| Crystal | Symmetry | Case | Theory | Remark | Result |
|---|---|---|---|---|---|
| AuAsO3 | No. 12 | - | DFT (r2SCAN) | - | elastic stiffness C11 200 GPa; elastic stiffness C12 95.8 GPa; elastic stiffness C13 42.3 GPa; elastic stiffness C22 222 GPa; elastic stiffness C23 34.9 GPa; elastic stiffness C33 346 GPa |
| C22H12Br4FeO2S16 | P1 | - | r²SCAN+rVV10 | - | 2p orbital population per O atom (occupied states) 4.5; occupied O 2p band centre relative to E_F -5.38 eV; 3p orbital population per S atom (occupied states) 3.7; occupied S 3p band centre relative to E_F -5.02 eV; 4p orbital population per Br atom (occupied states) 5.5; occupied Br 4p band centre relative to E_F -3.16 eV |
| BaSn2O3 | C2/c | - | DFT (r2SCAN) | - | high-frequency relative permittivity 5.40; lattice contribution to the static dielectric constant 12.9; optical index n 2.32; birefringence δ 0.135; sub-bandgap reflectance 0.159; electronic polarizability α_e 17.8 Å³ per formula unit |
| LaGa2AlSb4 | No. 12 | - | vdW-DF-C09 | - | mean atomic volume 26 Å³/atom |
| Zn2Sc2S5 | R-3m | - | r²SCAN+rVV10 | - | calculated density 3.28 g/cm3; cohesive energy E_c 4.51 eV atom⁻¹ |
| NaICl2 | No. 194 | - | GAM | - | formation energy from the elements -1.0 eV atom⁻¹ |
| La2In5Sn | No. 55 | - | DFT (r2SCAN) | - | main component V_zz of the EFG tensor at La 1.16 ×10²¹ V/m²; electric field gradient asymmetry η at the lanthanum nucleus 0.17; La quadrupolar coupling magnitude 5.78 MHz; highest pure quadrupole resonance frequency of lanthanum 1.23 MHz; main component V_zz of the EFG tensor at Sn 21.8 ×10²¹ V/m²; electric field gradient asymmetry η at the tin nucleus 0.12 |
| NiAuBi3 | No. 11 | - | r²SCAN+rVV10 | - | electronic density of states at the Fermi level N(E_F) 0.42 per eV per atom |
| VCo3 | Pm-3m | +3% biaxial strain in the (111) plane | MEAM (force field) | - | elastic strain energy 17.47 meV per atom; average in-plane stress (σ_xx + σ_yy)/2 (tensile > 0) 7.914 GPa |
| lithium barium orthosilicate | No. 121 | +2% (100) biaxial strain, out-of-plane dimension fixed | GW (G0W0 from HSE06) | - | calculated energy gap 7.3 eV |
| gallium phosphide | - | missing Ga atom (v_Ga), in the growth environment that most promotes this defect | r²SCAN with HSE06 band edges | further charges may be stable | E_f(q = +3, E_F = E_VBM) 1.83 eV; E_f(q = +2, E_F = E_VBM) 2.24 eV; E_f(q = +1, E_F = E_VBM) 2.46 eV; E_f(q = 0, E_F = E_VBM) 3.66 eV; E_f(q = -1, E_F = E_VBM) 4.44 eV; E_f(q = -2, E_F = E_VBM) 5.14 eV |
| iron trialuminide | No. 63 | - | DFT (r2SCAN) | - | mean atomic volume 14 Å³/atom |
| (01-12) NaInS2 surface | No. 166 | S-terminated, with NaIn beneath | DFT (r2SCAN) | - | E_surf 0.7 J/m2 |
| BaAu2SnS4 | No. 20 | Cr dopant on a Sn site (Cr_Sn) | hybrid DFT (HSE06) | further charges may be stable | acceptor ionization energy (0/-) 0.44 eV; E_c − ε(0/-) 1.04 eV; ε(-/2-) − E_v 1.46 eV; E_c − ε(-/2-) 0.02 eV |
| Mg3NbFe8 | No. 160 | - | DFT (r2SCAN) | - | 4d orbital population per Nb atom (occupied states) 4.5; occupied Nb 4d band centre relative to E_F -2.36 eV; 3d orbital population per Fe atom (occupied states) 6.8; occupied Fe 3d band centre relative to E_F -2.38 eV |
| HfZr2Zn3 | P4/mmm | - | HISS | - | softest optical mode frequency at q = 0 (negative if unstable) 90.40 cm⁻¹ |